Simulation summary

Formula & Symmetry & Method & Result \\
\hline
Tl3BiPu3Se8 & R-3m & r2SCAN+rVV10 & states at the Fermi level per eV per atom of its element (Se 4p) 0.056 \\
tetragonal intermetallic MgAg$_{4}$Ga & P4/mmm, tetragonal & DFT (r2SCAN) & states at the Fermi level per eV per atom of its element (Ag 4d) 0.038; states at the Fermi level per eV per atom of its element (Ga 4s) 0.10; states at the Fermi level per eV per atom of its element (Ga 4p) 0.37 \\
monoclinic barium zinc germanide (Ba$_{3}$ZnGe$_{3}$) & C2/m, monoclinic & DFT (r2SCAN) & states at the Fermi level per eV per atom of its element (Ba 5d) 0.15; states at the Fermi level per eV per atom of its element (Zn 3d) 0.002; states at the Fermi level per eV per atom of its element (Ge 4s) 0.016; states at the Fermi level per eV per atom of its element (Ge 4p) 0.088 \\
CeCo4B4 (cerium cobalt boride) & P4_2/nmc, no. 137 & DFT (r2SCAN) & states at the Fermi level per eV per atom of its element (Ce 5d) 0.17; states at the Fermi level per eV per atom of its element (Ce 4f) 0.42; states at the Fermi level per eV per atom of its element (Co 3d) 0.27; states at the Fermi level per eV per atom of its element (B 2p) 0.13 \\